First-principles data

[r²SCAN] YPt2O4 in I41/a: unit cell volume (28 atoms) = 336.8 Å³
[r²SCAN] SnS in P1: unit cell volume (8 atoms) = 210.8 Å³
[r²SCAN] Fr2AsOF5 in I4mm: unit cell volume = 392.9 Å³, number of formula units Z = 2, volume per atom = 21.83 Å³
[GGA-PBE] Cu in Fm-3m: unit cell volume (4 atoms) = 47.94 Å³
[r²SCAN] Ir3Cd7 in Im-3m: unit cell volume = 841.5 Å³, number of formula units Z = 4
[HSE06+D3] Bi3SbS2Se2Te2 in Pm: unit cell volume = 297.5 Å³, number of atoms in the cell = 10
[GGA-PBEsol] RbAg2TlSe2 in P-3m1: unit cell volume (6 atoms) = 160.2 Å³
[PET-OMat-S+D3(BJ) (machine-learned potential)] LiTlC in F-43m: unit cell volume (12 atoms) = 167.5 Å³
[MACE-MPA-0 (machine-learned potential)] Co2GeS4 in I-42m: unit cell volume = 256.5 Å³, number of atoms in the cell = 14
[rev-vdW-DF2] Ta4SiC5 in R3m: unit cell volume (hexagonal axes) = 380.6 Å³, number of formula units Z = 3
[r2SCAN+rVV10] Ba3MnO4 in P21: unit cell volume = 310.6 Å³, number of atoms in the cell = 16
[r²SCAN] Rb4CuCdSnSb in Pmma: unit cell volume = 626.9 Å³, number of atoms in the cell = 16, volume per atom = 39.18 Å³
[r²SCAN] Hf3TiCN3 in P4/mmm: unit cell volume = 90.79 Å³, number of formula units Z = 1
[GGA-PBEsol] SrCu2Se2 in I4/mmm: unit cell volume (Z = 2) = 194.5 Å³, volume per atom = 19.45 Å³
[r2SCAN+D4] HTeO2F in P212121: unit cell volume = 251.6 Å³, number of atoms in the cell = 20
[r2SCAN+U] CuMgMn3O8 in Cm: unit cell volume = 280.0 Å³, number of formula units Z = 2